Computed values

We ran r2SCAN, with independent particles on Hf3CS3 in R3m and found that its film's extinction coefficient k at 365 nm is 1.54 and its film's refractive index n at 365 nm is 2.56.
We ran r2SCAN, with independent particles on Dy5AuTl4 in P4/mmm and found that its film's extinction coefficient k at 365 nm is 2.64 and its film's refractive index n at 365 nm is 1.72.
We ran r2SCAN, with independent particles on Ba<sub>2</sub>LiGe in R3m and found that its film's extinction coefficient k at 365 nm is 1.54 and its film's refractive index n at 365 nm is 1.58.
When NbSe<sub>2</sub> in P6<sub>3</sub>mc is calculated with r2SCAN, with independent particles, the film's extinction coefficient k at 365 nm is 1.15 and the film's refractive index n at 365 nm is 3.33.
When Na<sub>2</sub>TeO<sub>3</sub> in P2<sub>1</sub>/c is calculated with r2SCAN with the gap of HSE06, with independent particles, the film's extinction coefficient k at 365 nm is 0.00 and the film's refractive index n at 365 nm is 2.02.
We ran r2SCAN, with independent particles on ZrS<sub>5</sub> in Cmcm and found that its film's extinction coefficient k at 365 nm is 1.43 and its film's refractive index n at 365 nm is 2.16.